We ran r2SCAN meta-GGA on Ni₅AuSn₆ in R-3 (biaxially strained by -1.5% in the (0001) plane) and found that its min. optical phonon freq. at Γ (imag. as negative) is 68.55 cm^-1.
When In₅Ga₂P₃Sb₄ in R3m is calculated with r2SCAN meta-GGA (remark: metallic, and in good metals electrons carry most of the heat; the lattice part leaves out scattering by electrons, so may be too high), the min. optical phonon freq. at Γ (imag. as negative) is 23.53 cm^-1, the κ_l,avg (300 K) is 5.513 W/m-K, the κ_L,c(300 K) is 4.698 W/m-K and the orientation-averaged phonon thermal conductivity at 300 K for isotopically pure material is 5.533 W/m-K.